CSi3 in P-6m2 by PET-MAD-S 1.6 (machine-learned potential) => volume 14.6 Å³/atom
La4IrNSe2 in P2/m by r2SCAN+rVV10 => real permittivity ε′ at 633 nm 8.5, imaginary part of the relative permittivity at 633 nm 3.0
Ba6SrMg2Ca3 in Imm2 by r2SCAN => E_form 0.04 eV atom⁻¹
CoNi2 in I4/mmm by r2SCAN => plasma frequency 7.08 eV, RMS Fermi velocity 5.20 ×10⁵ m/s, λ × ρ0 6.24 ×10⁻¹⁶ Ω m², lowest Drude plasma frequency 6.43 eV, maximum plasma frequency 7.38 eV, product of bulk resistivity and mean free path (ρ0λ) along the optimal axis 5.35 ×10⁻¹⁶ Ω m²
C12H10N2O in Pc by r2SCAN+rVV10 => mh* (∥ b) 1.1 m_e, hole band mass in a direction inclined at 9° to [001] 3.6 m_e, mh at 9° to the (100) plane normal 9.4 m_e
AlFrP2S7 in C2 by r2SCAN+rVV10 => computed VBM–CBM gap 2.94 eV
CCaGaRu2 in Cmcm by r2SCAN => bulk modulus B0 146 GPa
Ca2Ga3Ge in Cm by PBEsol => E_form -0.52 eV atom⁻¹
Na2Te(111) [Fm-3m]/CaF2(111) [Fm-3m] interface by r2SCAN+rVV10 with HSE06 band edges => VBO (Na2Te − CaF2) 5.35 eV, CBO (Na2Te − CaF2) -1.43 eV
Ti2Al in I4/mmm, neutral Al vacancy, 27-atom cell, Ti-rich by vdW-DF3-opt2 (remark: doubtful: it includes the strain energy of another functional's geometry) => E_f 1.22 eV
Hf4CoZn3 in P4/mmm by r2SCAN => density of states at the Fermi level with spin-orbit coupling 0.66 per eV per atom, cohesive energy per atom with spin-orbit coupling (SOC) 4.41 eV atom⁻¹
As4Mo5 in I4/m, (3 1 0)-oriented surface, As termination above Mo, As and Mo by r2SCAN => outward shift δz of outer As atoms with respect to mid-slab 0.20 Å
NiRhZn6 in Fmmm by r2SCAN => volume 13.2 Å³/atom
Hf7ZrO16 in I-4m2 by r2SCAN => average vibrational frequency of the hafnium atoms 150 cm⁻¹, average vibrational frequency of the zirconium atoms 219 cm⁻¹, average vibrational frequency of the oxygen atoms 460 cm⁻¹
Hg2Sn2S3Te in P4mm by PET-OMat-S (machine-learned potential) (remark: without LO-TO splitting) => ω_max(Γ) 218 cm⁻¹
Te5Tm2 in Cmcm by r2SCAN+rVV10 => width of the hyperbolic region 1.80 eV, mean imaginary part of the interband dielectric function from 800 to 2500 nm 11
Ca3Au2Al3 in Pnma by r2SCAN => volume 23.4 Å³/atom
tantalum hemicarbide in Pnnm by PBEsol with spin–orbit coupling => electron-phonon coupling strength 0.21, relative contribution of the three lowest phonon branches to λ 27 %, superconducting transition temperature 0.00 K, superconducting Tc from anisotropic theory 0.00 K, electronic heat capacity coefficient renormalised by electron-phonon coupling 2.0 mJ/(K² mol of formula units), DOS at EF summed over both spin channels 0.24 per eV per atom; vs experiment: Ta2C (P-3m1): superconducting temperature 3.26 K
HgZn3Se4 in Pmn21 by r2SCAN (remark: signs depend on the cell's orientation) => SHG coefficient d33 45.0 pm/V, SHG coefficient d31 -20.3 pm/V, SHG coefficient d32 -18.0 pm/V
AsO3Sc in R3m, calculated at 600 K by r2SCAN => κL ∥ a (within one 100 nm grain) 4.1 W/m-K, b-axis κph within one 100 nm crystallite 4.1 W/m-K, single-grain lattice thermal conductivity κl (c axis, 100 nm grain) 2.5 W/m-K
zinc fluorosilicate in R-3, calculated at 600 K by r2SCAN => cubic anharmonic force as a percentage of the harmonic force at classical thermal displacements 20, Γ_4ph as a percentage of Γ_total for heat-carrying phonons 21, wave-like tunneling share of κL in percent 18
Ga2AlP2As in I-4m2 by MN15-L => computed Eg (direct) 2.051 eV
Mo2SSe3 in P3m1 by r2SCAN => slope of the CB edge energy vs. temperature at T = 300 K in a fixed cell -0.18 meV/K, zero-point shift ΔE_CBM excluding lattice expansion -29 meV, CB edge energy shift ΔEc at 300 K excluding lattice expansion -65 meV
Co2O4Tl in P2/m by r2SCAN+U => first-neighbor distance r(Co–O) 1.86 Å, first-neighbor distance r(Tl–O) 2.75 Å